First-principles data

V2WRu9 [R3m] was studied in r²SCAN, where its electronic density of states N(EF) with SO coupling equals 1.06 per eV per atom and its cohesive energy including spin-orbit coupling equals 6.07 eV atom⁻¹.
PtCo2Ti [No. 123] (-2.25% isotropic strain within the (001) plane) was studied in WC, where its net magnetization equals 0.4 μB per atom.
Mo6WNb [No. 123] was studied in r²SCAN, where its electronic density of states N(EF) with SO coupling equals 0.41 per eV per atom.
Valence-band holes in Zn7Mo [No. 225] was studied in r²SCAN + spin-orbit coupling (remark: The undoped crystal's own electrons and holes change the coefficient by 10 μV/K or more up to 10²¹ per cm³ at 300 K, up to 10²¹ at 600 K and up to 10²¹ at 900 K, and the second set's often at heavier doping and lower temperature too. Those values hang on the overlap, and on giving electrons and holes the same relaxation time. HSE06 gives these bands no gap), where its maximum S²σ/τ at room temperature equals 0.17 ×10¹⁰ W/(m K² s), its maximum S²σ/τ at 600 K equals 0.54 ×10¹⁰ W/(m K² s) and its maximum S²σ/τ at 900 K equals 0.78 ×10¹⁰ W/(m K² s).